{"formula": "BaCoF4", "sg": "Cc", "xc": "r2SCAN+U", "hole mass (at 12° from the normal to the bc plane) [m_e]": 25}
{"formula": "Nb3AsP6O24", "sg": "R3, no. 146", "xc": "r2SCAN", "hole mass (in the ab plane) [m_e]": 6.4, "hole mass (along c) [m_e]": 6.6}
{"formula": "LiV3O8", "sg": "P2_1/m, no. 11", "xc": "r2SCAN", "hole mass (along b) [m_e]": 3.1, "hole mass (at 27° from [101]) [m_e]": 5.2, "hole mass (at 4° from [10−1]) [m_e]": 8.3}
{"formula": "Y2NiAlO6", "sg": "P2_1/c, no. 14", "xc": "r2SCAN+U", "hole mass (along b) [m_e]": 1.5, "hole mass (at 5° from the normal to the ab plane) [m_e]": 6.7, "hole mass (at 5° from a) [m_e]": 18}